First-principles data

r²SCAN run on Y3Sc3CoNi2 (P-62m, hexagonal) finished: ρ_calc = 5.08 g/cc, E_hull (compound itself excluded from the hull) = 78 meV/atom, cohesion energy = 4.48 eV atom⁻¹, DOS(E_F) = 1.15 per eV per atom
r2SCAN+rVV10 run on 1T-cobalt ditelluride finished: ρ_calc = 7.74 g/cc, E_hull (compound itself excluded from the hull) = 21 meV/atom, cohesion energy = 3.50 eV atom⁻¹, DOS(E_F) = 0.45 per eV per atom; vs observed: CoTe2 (marcasite, Pnnm): density 8 g/cm³ (from X-ray cell), cohesive energy 3.1 eV per atom (atomization enthalpy at 298 K, emf cell)
r2SCAN+rVV10 run on manganic sulfate (R3, rhombohedral) finished: ρ_calc = 3.16 g/cc, cohesion energy = 4.54 eV atom⁻¹; vs observed: Mn2(SO4)3 (phase not stated): density 3.24 g/cm³ (288 K)
PBE run on (H3O)LuF4 (Cc, monoclinic) finished: ρ_calc = 4.79 g/cc, E_hull (compound itself excluded from the hull) = 40 meV/atom, cohesion energy = 4.56 eV atom⁻¹
PBEsol run on ordered SrTe0.5Se0.5 (P4/mmm, tetragonal) finished: ρ_calc = 4.780 g/cc, mean nearest-neighbour (NN) spacing = 3.212 angstrom, average distance between Se and its 6 nearest neighbours = 3.213 angstrom, average distance between Te and its 6 nearest neighbours = 3.213 angstrom
r2SCAN+rVV10 run on sodium selenide (Cmce, orthorhombic) finished: ρ_calc = 2.83 g/cc, E_hull (compound itself excluded from the hull) = 69 meV/atom, cohesion energy = 2.84 eV atom⁻¹; vs observed: Na2Se (Fm-3m): density 2.62 g/cm³ (298 K), cohesive energy 2.72 eV per atom (heats of formation)
PBEsol run on TiMoZrC (P63mc, hexagonal) finished: ρ_calc = 6.892 g/cc, mean nearest-neighbour (NN) spacing = 2.324 angstrom, a = 3.017 angstrom, c = 15.11 angstrom, average of the 12 shortest interatomic distances from the Zr site = 3.078 angstrom
rev-vdW-DF2 run on Pb2GeBr6 (P-31m, trigonal) finished: ρ_calc = 5.31 g/cc, E_hull (compound itself excluded from the hull) = 23 meV/atom
r²SCAN run on HfAg (P4/nmm) finished: ρ_calc = 12.31 g/cc, E_hull (compound itself excluded from the hull) = -31 meV/atom, cohesion energy = 4.73 eV atom⁻¹, DOS(E_F) = 0.53 per eV per atom
PBE run on RbHf2AsS3 (Pm, monoclinic) finished: ρ_calc = 5.11 g/cc, E_hull (compound itself excluded from the hull) = -58 meV/atom, cohesion energy = 5.04 eV atom⁻¹
r2SCAN+rVV10 run on gallium germanium telluride (R-3m, rhombohedral) finished: ρ_calc = 5.40 g/cc, E_hull (compound itself excluded from the hull) = -3 meV/atom, cohesion energy = 3.48 eV atom⁻¹; vs observed: density 5.3 g/cm³ (rhombohedral, directly measured, below X-ray density)
r2SCAN+rVV10 run on AuScHCl (Cmc21) finished: ρ_calc = 7.02 g/cc, E_hull (compound itself excluded from the hull) = 246 meV/atom, cohesion energy = 3.97 eV atom⁻¹